Simulation summary

SrPtAs2 in P2/m by r2SCAN => N(EF) including spin-orbit coupling 0.11 per eV per atom
La2Pt3Ge4Si in P-4m2 by r2SCAN => N(EF) including spin-orbit coupling 0.33 per eV per atom
BaPdPtAl2 in P4/nmm by r2SCAN => N(EF) including spin-orbit coupling 0.56 per eV per atom
Ba2In2Sn in C2/m by r2SCAN => N(EF) including spin-orbit coupling 0.39 per eV per atom
MnNi4Ir in Cmmm by r2SCAN => N(EF) including spin-orbit coupling 0.79 per eV per atom, cohesive energy per atom with spin-orbit coupling (SOC) 4.75 eV atom⁻¹
Cm4Rh3Cu in Pmm2 by r2SCAN => N(EF) including spin-orbit coupling 0.62 per eV per atom
CaAu4In2Al in R-3m by r2SCAN => N(EF) including spin-orbit coupling 0.30 per eV per atom
Sr3Ga2SnSi in Imm2 by r2SCAN => N(EF) including spin-orbit coupling 0.28 per eV per atom
HfZrFeRu in F-43m by r2SCAN => N(EF) including spin-orbit coupling 0.36 per eV per atom, cohesive energy per atom with spin-orbit coupling (SOC) 6.00 eV atom⁻¹
Sc6MnIr5 in Cmmm by r2SCAN => N(EF) including spin-orbit coupling 0.30 per eV per atom, cohesive energy per atom with spin-orbit coupling (SOC) 5.87 eV atom⁻¹
Ca2Au7 in Cmcm by r2SCAN => N(EF) including spin-orbit coupling 0.31 per eV per atom
La3ScIr8 in R3m by r2SCAN => N(EF) including spin-orbit coupling 0.62 per eV per atom, cohesive energy per atom with spin-orbit coupling (SOC) 6.31 eV atom⁻¹
Pt2RhIn in I4/mmm by r2SCAN => N(EF) including spin-orbit coupling 0.76 per eV per atom
TaCrGaC in P-3m1 by r2SCAN => N(EF) including spin-orbit coupling 0.32 per eV per atom
In9Ga2Bi in P4/mmm by r2SCAN => N(EF) including spin-orbit coupling 0.46 per eV per atom
Ti5IrZn4 in P4/mmm by r2SCAN => N(EF) including spin-orbit coupling 0.58 per eV per atom, cohesive energy per atom with spin-orbit coupling (SOC) 3.92 eV atom⁻¹
Ni2BiS in Pmma by r²SCAN+rVV10 => N(EF) including spin-orbit coupling 0.51 per eV per atom
Ca2Ir2Sn in C2/c by r2SCAN => N(EF) including spin-orbit coupling 0.17 per eV per atom
CrIr2Al8 in Immm by r2SCAN => N(EF) including spin-orbit coupling 0.12 per eV per atom, cohesive energy per atom with spin-orbit coupling (SOC) 4.65 eV atom⁻¹
CaNi2Ir3 in P6/mmm by r2SCAN => N(EF) including spin-orbit coupling 0.93 per eV per atom, cohesive energy per atom with spin-orbit coupling (SOC) 5.29 eV atom⁻¹
Na2Pt3In in R-3m by r2SCAN => N(EF) including spin-orbit coupling 0.41 per eV per atom
La2Rh3PtSi4 in P-4m2 by r2SCAN => N(EF) including spin-orbit coupling 0.53 per eV per atom, cohesive energy per atom with spin-orbit coupling (SOC) 5.80 eV atom⁻¹
CeNp3S4 in Cmmm by r2SCAN => N(EF) including spin-orbit coupling 0.60 per eV per atom
Y5Sb4Se in I4/mmm by r²SCAN+rVV10 => N(EF) including spin-orbit coupling 0.22 per eV per atom
Mg2IrZn6 in P4_2/mnm by r2SCAN => N(EF) including spin-orbit coupling 0.25 per eV per atom, cohesive energy per atom with spin-orbit coupling (SOC) 2.21 eV atom⁻¹
Pd4PtCu3 in Immm by r2SCAN => N(EF) including spin-orbit coupling 0.78 per eV per atom
YSn3 in I4/mmm by r2SCAN => N(EF) including spin-orbit coupling 0.57 per eV per atom
ScHfTi2As2 in I4mm by r2SCAN => N(EF) including spin-orbit coupling 0.42 per eV per atom
YPt5 in Cmmm by r2SCAN => N(EF) including spin-orbit coupling 0.94 per eV per atom, cohesive energy per atom with spin-orbit coupling (SOC) 5.61 eV atom⁻¹
RhIrZnGa in F-43m by r2SCAN => N(EF) including spin-orbit coupling 0.25 per eV per atom
Ta2NbS6 in C2/m by r²SCAN+rVV10 => N(EF) including spin-orbit coupling 0.39 per eV per atom, cohesive energy per atom with spin-orbit coupling (SOC) 5.72 eV atom⁻¹
La6RuAu2 in P2_1/c by r2SCAN => N(EF) including spin-orbit coupling 0.98 per eV per atom